Computed values

With MACE-MPA-0 (machine-learned potential), we obtain for Cd1 O4 Zn3 (Pm) a cell volume V of 107.6 Å³ and a number of atoms in the cell of 8.